Computed values

Cs2TlBr3 (Immm) by HSE06 => conventional cell volume 547.8 Å³, number of atoms in the cell 12
PtTe (R-3m) by PBE => unit cell volume (hexagonal axes) 287.2 Å³, number of atoms in the cell 12, volume per atom 23.93 Å³
Ga5PAs3Sb (Imm2) by PET-OMAD-S (machine-learned potential) => cell volume V 464.5 Å³, number of atoms in the cell 20, volume per atom 23.22 Å³
MnCuV$_2$O$_7$ (C2, no. 5) by SevenNet-l3i5 (machine-learned potential) => unit cell volume 290.0 Å³, number of formula units Z 2
AgCu$_2$SbO$_4$ (I$\bar{4}$2m, no. 121) by r2SCAN (remark: doubtful: it relaxed to a cell whose proportions differ from the given one's by over 8%) => unit cell volume (16 atoms) 216.0 Å³, volume per atom 13.50 Å³
KCu4AsTe (R3m) by r2SCAN => volume of the unit cell (hexagonal axes, Z = 3) 406.4 Å³, volume per atom 19.35 Å³
SrNiS$_3$ (P6$_3$/mmc, no. 194) by HSE06 => unit cell volume (10 atoms) 203.8 Å³
Pd$_2$ZrGa (Fm$\bar{3}$m, no. 225) by r2SCAN+D4 => cell volume V (16 atoms) 261.6 Å³
LaNiO$_3$ (Imma, no. 74) by PBEsol => unit-cell volume (Z = 4) 218.6 Å³
Ba$_2$ZnGa$_4$Al$_3$ (P$\bar{4}$m2, no. 115) by r2SCAN => volume of the conventional unit cell (Z = 1) 225.0 Å³
Ti4GaSiN2 (P-6m2) by PET-OMat-S (machine-learned potential) => cell volume (Z = 1) 102.3 Å³, volume per atom 12.79 Å³
PdAl$_2$Te$_4$ (I4/m, no. 87) by HSE06+D3 => unit cell volume 376.5 Å³, number of atoms in the cell 14, volume per atom 26.89 Å³
Ni$_2$TlS$_2$ (I4/mmm, no. 139) by PBE => unit cell volume (Z = 2) 187.0 Å³, volume per atom 18.70 Å³
CoNi9Pt2 (P4/mmm) by r2SCAN => volume of the unit cell (Z = 1) 137.6 Å³, volume per atom 11.47 Å³
Sc2ON (I41/amd) by r2SCAN => unit cell volume (16 atoms) 178.4 Å³
MgIn$_2$O$_4$ (Cmce, no. 64) by vdW-DF2 => unit-cell volume (Z = 4) 384.0 Å³